compound & space group & theory & result \\
\hline
rhombohedral WS2 & - & rev-vdW-DF2 & unit-cell volume (hexagonal axes, 9 atoms) 161.2 Å³; volume per atom 17.92 Å³ \\
Mo5NiP2 & C2 & r2SCAN+rVV10 & unit-cell volume (32 atoms) 442.2 Å³; volume per atom 13.82 Å³ \\
ordered AlAs0.5Sb0.5 & #156 & SevenNet-l3i5 (machine-learned potential) & unit-cell volume 107.8 Å³; number of atoms in the cell 4; volume per atom 26.95 Å³ \\
Na & #12 & PBE & unit-cell volume 218.2 Å³; number of atoms in the cell 6; volume per atom 36.36 Å³ \\
NiAl2 & Immm & PBE & unit-cell volume 81.09 Å³; number of formula units Z 2 \\
Ti3WSi4 & #47 & PBE & unit-cell volume 117.9 Å³; number of atoms in the cell 8; volume per atom 14.74 Å³ \\
ZrTi2SiO8 & #65 & HSE06 & unit-cell volume (Z = 2) 245.0 Å³ \\
YScGaN3 & Imm2 & r2SCAN & unit-cell volume (Z = 2) 143.9 Å³ \\
Mg6SSe3Te2 & P3m1 & PBEsol & unit-cell volume 332.7 Å³; number of atoms in the cell 12; volume per atom 27.72 Å³ \\
Gd10C4Cl17 & #2 & r2SCAN+rVV10 & unit-cell volume 780.3 Å³; number of formula units Z 1; volume per atom 25.17 Å³ \\
CuTaO3 & #167 & r2SCAN & unit-cell volume (hexagonal axes) 330.0 Å³; number of formula units Z 6 \\
B19 WIr & - & PBEsol & unit-cell volume 58.98 Å³; number of atoms in the cell 4; volume per atom 14.75 Å³ \\
Ba2Cd2Au4ZnCu & #21 & PBEsol & unit-cell volume (Z = 2) 463.3 Å³ \\
CuAl2-type Zr2Ni & - & PBEsol & unit-cell volume 212.3 Å³; number of formula units Z 4 \\
SrNiN & #131 & r2SCAN+rVV10 & unit-cell volume (Z = 2) 98.22 Å³; volume per atom 16.37 Å³ \\
Lu2Pd2Cd & #127 & PBEsol & unit-cell volume (Z = 2) 203.4 Å³ \\